First-principles data

V2CrFe [Fm-3m, no. 225] (lattice fixed to that of V2MoFe) was studied in PBEsol, where its density of states within about 0.2 eV of the Fermi level equals 0.573 states/eV per atom, its shear modulus (Hill average) equals 88.84 GPa, its Young's modulus (Hill average) equals 227.3 GPa, its elastic constant C11 equals 374.4 GPa, its elastic constant C12 equals 70.51 GPa and its elastic constant C44 equals 61.07 GPa.
Within r2SCAN, the (110) surface of Ta2Ru [P4/mmm] (4.5 Å film) (remark: doubtful) is found to have a density of states within about 0.2 eV of the Fermi level of 0.937 states/eV per atom.
Within PBEsol+D3(BJ), CsLiZnF6 [P312, no. 149] (lattice fixed to that of CsLiHgF6) is found to have a density of states within about 0.2 eV of the Fermi level of 1.391 states/eV per atom.
Ti2S3 [R-3c] (on the lattice of V2S3) was studied in r²SCAN-L, where its density of states within about 0.2 eV of the Fermi level equals 0.671 states/eV per atom.
Within PBEsol, WMo2 [Cmme, no. 67] (lattice fixed to that of NbMo2) is found to have a density of states within about 0.2 eV of the Fermi level of 0.595 states/eV per atom, a Drude plasma energy (mean over directions) of 7.595 eV and a resistivity times mean free path, ρλ (mean over directions) of 7.259 10⁻¹⁶ Ω m².
copper germanium sulphide (Cu2GeS3) [Imm2, no. 44] (under uniaxial strain of -2.25% in the [010] direction, other dimensions fixed) was studied in r2SCAN, where its density of states within about 0.2 eV of the Fermi level equals 0.068 states/eV per atom, its energy relative to the unstrained cell equals 4.417 meV/atom and its uniaxial stress, positive in tension equals -3.452 GPa.
Ta6O [C2/m] (+2.4% biaxial strain in the (001) plane) was studied in r²SCAN+SOC, where its density of states within about 0.2 eV of the Fermi level equals 0.494 states/eV per atom, its energy relative to the unstrained cell equals 18.47 meV/atom and its mean in-plane stress, positive in tension equals 7.409 GPa.
Within LAK, iridium(IV) oxide (IrO2) [P42/mnm, no. 136] (ε_[001] = +1.5%, uniaxial) is found to have a density of states within about 0.2 eV of the Fermi level of 0.517 states/eV per atom, an energy relative to the unstrained cell of 3.677 meV/atom and a uniaxial stress, positive in tension of 7.504 GPa.
Within BEEF-vdW, Lu2PtAl3 [R-3m, no. 166] is found to have a density of states within about 0.2 eV of the Fermi level of 0.566 states/eV per atom.
Y3RhZn2 [P4/mmm] was studied in r²SCAN+D3(BJ)-ATM, where its density of states within about 0.2 eV of the Fermi level equals 0.625 states/eV per atom.
Within r2SCAN, Ga3AlPSb3 [R3m, no. 160] ((0001)-plane biaxial strain: +1%) is found to have a density of states within about 0.2 eV of the Fermi level of 0.034 states/eV per atom, an energy relative to the unstrained cell of 2.042 meV/atom and a mean in-plane stress, positive in tension of 1.256 GPa.
Within HSE12s, hcp metallic silver is found to have a density of states within about 0.2 eV of the Fermi level of 0.252 states/eV per atom and a mean Fermi velocity of 14.63 10⁵ m/s.
Within LDA, AuPd4NiSn2 [Amm2] is found to have a density of states within about 0.2 eV of the Fermi level of 0.457 states/eV per atom.
ZrTiVN3 [P3m1, no. 156] ((11-20)-plane biaxial strain: -1.5%) was studied in PBEsol, where its density of states within about 0.2 eV of the Fermi level equals 0.503 states/eV per atom, its energy relative to the unstrained cell equals 8.135 meV/atom and its mean in-plane stress, positive in tension equals -8.791 GPa.
A (001)-oriented film of LaIr4Ge6 (about 9 Å thick, orientation given in the ordered crystal's axes, with tin in place of the outermost germanium) was studied in SG4, where its density of states within about 0.2 eV of the Fermi level equals 0.554 states/eV per atom.
Within BEEF-vdW, Y3C2 [R-3m, no. 166] is found to have a density of states within about 0.2 eV of the Fermi level of 0.337 states/eV per atom.
Pd3Ag2 [P4/mmm, no. 123] (+2% biaxial (001) strain at constant perpendicular cell length) was studied in LDA, where its density of states within about 0.2 eV of the Fermi level equals 0.897 states/eV per atom.
Within r2SCAN, SnPb2CGe2 [I-4m2, no. 119] is found to have a density of states within about 0.2 eV of the Fermi level of 0.234 states/eV per atom.
Within PBEsol, SnPb3C2Ge2 [Pmm2, no. 25] ((001)-plane biaxial strain: +0.8%) is found to have a density of states within about 0.2 eV of the Fermi level of 0.283 states/eV per atom, an energy relative to the unstrained cell of 0.812 meV/atom and a mean in-plane stress, positive in tension of 0.691 GPa.
Within r2SCAN, NiCu5Al4 [P3m1, no. 156] is found to have a density of states within about 0.2 eV of the Fermi level of 0.421 states/eV per atom, a spin polarisation near the Fermi level of -20.11 % and a largest spin moment on one atom of 0.575 μB.
Within HSEsol, rock-salt scandium monosulphide [Fm-3m, no. 225] (ε_[110] = +3.6%, uniaxial) is found to have a density of states within about 0.2 eV of the Fermi level of 0.393 states/eV per atom, a mean Fermi velocity of 9.283 10⁵ m/s, an energy relative to the unstrained cell of 8.254 meV/atom and a uniaxial stress, positive in tension of 4.079 GPa.
Within PBEsol, TiIr [Cmmm, no. 65] ((001)-plane biaxial strain: +1.5%) is found to have a density of states within about 0.2 eV of the Fermi level of 0.788 states/eV per atom, a mean Fermi velocity of 3.612 10⁵ m/s, an energy relative to the unstrained cell of 9.127 meV/atom and a mean in-plane stress, positive in tension of 6.597 GPa.
Na2IrF6 [P-31m] (at 15 GPa) was studied in MS-B86bl (remark: doubtful: the result may owe much to the strain of another method's geometry), where its density of states within about 0.2 eV of the Fermi level equals 0.700 states/eV per atom and its spin polarisation near the Fermi level equals -97.50 %.
Within LDA, In5N3P2 [R-3m, no. 166] is found to have a density of states within about 0.2 eV of the Fermi level of 0.237 states/eV per atom.